ZnTa2O6 (Pbcn)
functional: HSE06 hybrid DFT
bulk modulus calculated with the HSE06 hybrid functional: 178 GPa
HSE06 shear modulus G: 71 GPa
HSE06 Young's modulus: 189 GPa